{"formula": "PrHg(111)/hexagonal MoTe₂(0001)", "xc": "r2SCAN+rVV10", "remark": "this method failed a lab check: work of separation", "work of separation [J/m²]": 0.89}
{"formula": "two-layer ZrTe₂", "xc": "r2SCAN+rVV10", "remark": "this method failed a lab check: work of separation", "work of separation [J/m²]": 0.328}
{"formula": "Pt₂Te₃(0001)/BaMoO₃(100)", "xc": "r2SCAN+rVV10", "work of separation [J/m²]": 0.890, "shortest distance across [Å]": 3.38, "contact potential [eV]": 3.04}
{"formula": "Sn(100) on W2C(101) (ζ-Fe2N structure)", "xc": "r2SCAN+rVV10", "work of separation [J/m²]": 2.42, "work of adhesion (at most twice the metal's surface energy) [J/m²]": 1.19, "contact angle [degrees]": 0, "spacing [Å]": 1.92}
{"formula": "Pt(111)/Ga₇Te₁₀(01-12)", "xc": "r2SCAN+rVV10", "remark": "this method failed a lab check: work of separation", "work of separation [J/m²]": 2.03}
{"formula": "TiN(001) coating on Sn-terminated Ti₂SnC(0001) (211 MAX type)", "xc": "r2SCAN+rVV10", "work of separation [J/m²]": 1.48, "work of adhesion (at most twice the metal's surface energy) [J/m²]": 1.48, "contact angle [degrees]": 100, "spacing [Å]": 2.90}
{"formula": "NdCd(100)/GeS(001)", "xc": "r2SCAN+rVV10", "remark": "this method failed a lab check: work of separation", "work of separation [J/m²]": 1.00}
{"formula": "SiS₂(100)/SnO₂(101)", "xc": "r2SCAN+rVV10", "work of separation [J/m²]": 1.28, "shortest distance across [Å]": 1.67, "interface dipole [eV]": 0.141}
{"formula": "P63/mmc MoSe2(0001) on F-43m InAs(111)A", "xc": "r2SCAN+rVV10", "work of separation [J/m²]": 0.36, "shortest distance across [Å]": 3.27, "interface dipole [eV]": -0.02}
{"formula": "Fm-3m Co2MnAl(111) on Cmcm HfTe5(010)", "xc": "r2SCAN+rVV10", "work of separation [J/m²]": 2.21, "shortest distance across [Å]": 2.47, "contact potential [eV]": -0.30}
{"formula": "NiAs(10-10)/YN(100)", "xc": "r2SCAN+rVV10", "remark": "this method failed a lab check: work of separation", "work of separation [J/m²]": 1.25}
{"formula": "F-43m ErNiSb(110) on P42/mnm TiO2(110)", "xc": "r2SCAN+rVV10", "work of separation [J/m²]": 1.67, "shortest distance across [Å]": 2.08, "interface dipole [eV]": -1.07}